Calculated properties

With HSEsol, we obtain for wurtzite MgTe [P63mc] a unit-cell volume (4 atoms) of 132.5 Å³.

Calculations on C24H32Cl4N8O2Pt [P-1] with r²SCAN+rVV10 yield a unit-cell volume of 747.6 Å³, a number of formula units Z of 1 and a volume per atom of 10.53 Å³.

With mBEEF, we obtain for VSi2 [Fddd] a unit-cell volume (Z = 8) of 297.5 Å³.

Calculations on AlC2N3Te [Pmmn] with r²SCAN+rVV10 yield a unit-cell volume of 265.3 Å³ and a number of atoms in the cell of 14.

With r²SCANh, we obtain for Sr2FeH6 [Fm-3m] a unit-cell volume of 403.9 Å³, a number of atoms in the cell of 36 and a volume per atom of 11.22 Å³.

Calculations on Ag4CdP12 [P2_1/c] with DFT (r2SCAN) yield a unit-cell volume (Z = 2) of 661.6 Å³.

Calculations on MgAl7 [R-3m] with DFT-LDA yield a unit-cell volume (hexagonal axes, 24 atoms) of 397.9 Å³.

With DFT (r2SCAN), we obtain for SnSi3O8 [Cmmm] a unit-cell volume of 211.1 Å³, a number of formula units Z of 2 and a volume per atom of 8.796 Å³.

With optB86b-vdW, we obtain for NiFe [Pm-3m] a unit-cell volume of 22.51 Å³ and a number of formula units Z of 1.

Calculations on Ca3Ce2ZrN6 [C2/m] with DFT (r2SCAN) yield a unit-cell volume of 356.2 Å³ and a number of atoms in the cell of 24.

With optB86b-vdW, we obtain for LaMg2Bi2 [P-3m1] a unit-cell volume of 153.6 Å³ and a number of formula units Z of 1.

With DFT (r2SCAN), we obtain for KNiPd4As3 [Cmcm] a unit-cell volume (Z = 4) of 643.0 Å³.

Calculations on SiSn [I-4m2] with GFN1-xTB (tight binding) yield a unit-cell volume of 75.64 Å³, a number of atoms in the cell of 4 and a volume per atom of 18.91 Å³.

With DFT (r2SCAN), we obtain for cubic CsPbBr3 a unit-cell volume of 210.0 Å³, a number of atoms in the cell of 5 and a volume per atom of 41.99 Å³.

With DFT (r2SCAN), we obtain for CeNi3Cd2 [R3m] a unit-cell volume (hexagonal axes, 18 atoms) of 294.8 Å³.

With r²SCAN+SOC, we obtain for PtPdZnGa [P4mm] a unit-cell volume of 57.23 Å³ and a number of atoms in the cell of 4.

Calculations on Cs2CaI4 [I4/mmm] with DFT (PBEsol) yield a unit-cell volume of 691.8 Å³ and a number of atoms in the cell of 14.

Calculations on Hf3Ti4Nb9Ge8C12 [R3m] with DFT (r2SCAN) yield a unit-cell volume (hexagonal axes) of 1466 Å³ and a number of atoms in the cell of 108.

Calculations on Ti4C2SiSn [P-6m2] with DFT (r2SCAN) yield a unit-cell volume of 111.0 Å³ and a number of formula units Z of 1.

Calculations on Bi4Se3 [R-3m] with DFT (PBEsol) yield a unit-cell volume (hexagonal axes, 21 atoms) of 622.0 Å³.

With DFT (PBEsol), we obtain for Ce2U2B3C5 [Pmm2] a unit-cell volume (12 atoms) of 142.9 Å³ and a volume per atom of 11.91 Å³.

Calculations on hexagonal graphite (C) with BLYP (remark: it relaxed far from the starting structure) yield a unit-cell volume (4 atoms) of 78.04 Å³.

Calculations on MgLu2O4 [Imma] with BEEF-vdW yield a unit-cell volume of 385.7 Å³ and a number of formula units Z of 4.

Calculations on In2Ge2O7 [Fd-3m] with hybrid DFT (HSE06) yield a unit-cell volume of 917.8 Å³ and a number of atoms in the cell of 88.